Computed values

La₂Fe₂N₅ (space group P4/mmm, No. 123) / r2SCAN / unit cell volume (9 atoms): 111.4 Å³ / volume per atom: 12.38 Å³
Pt₂MgGa₂ (space group Cm, No. 8) / HSE06 / unit cell volume (10 atoms): 168.5 Å³
LiBrO₃ (space group Pnma, No. 62) / r2SCAN / unit cell volume (Z = 4): 234.6 Å³
InTe (space group C2/m) / PBEsol+D3(BJ) / unit cell volume: 224.3 Å³ / number of formula units Z: 4 / volume per atom: 28.04 Å³
LaIrSb2 (space group P4/nmm) / HSE06 / unit cell volume (Z = 2): 196.9 Å³ / volume per atom: 24.61 Å³
cubic pyrochlore silver metaantimonate / HSE06 / unit cell volume (80 atoms): 1090 Å³
LaTiP₂ (space group R3̄m, No. 166) / PBEsol / unit cell volume (hexagonal axes): 238.6 Å³ / number of atoms in the cell: 12
LuRuO3 (space group Pnma) / r2SCAN / unit cell volume (20 atoms): 221.8 Å³
RbBaPaZrO₆ (space group P4/nmm, No. 129) / r2SCAN / unit cell volume (Z = 2): 318.6 Å³
Cu₂Al₃ (space group P3̄m1, No. 164) / AM05 / unit cell volume (Z = 1): 72.55 Å³
Si₂CGe (space group P4̄m2, No. 115) / PBE / unit cell volume: 61.17 Å³ / number of formula units Z: 1 / volume per atom: 15.29 Å³
ordered Al₀.₆In₀.₄As₀.₄Sb₀.₆ (space group Cm, No. 8) / PBEsol / unit cell volume: 574.1 Å³ / number of atoms in the cell: 20
CaHg₂ (space group P6/mmm, No. 191) / r²SCAN+rVV10 / unit cell volume (Z = 1): 73.62 Å³ / volume per atom: 24.54 Å³
La₃PbO (space group Pm3̄m, No. 221) / r²SCAN+rVV10 / unit cell volume: 129.2 Å³ / number of atoms in the cell: 5
ScCu₃Al₂O₆ (space group P3̄m1, No. 164) / PET-MAD-S 1.6 (machine-learned potential) / unit cell volume: 130.3 Å³ / number of atoms in the cell: 12 / volume per atom: 10.86 Å³
SnSiO₄ (space group Cmmm, No. 65) / PBEsol+U / unit cell volume: 121.7 Å³ / number of formula units Z: 2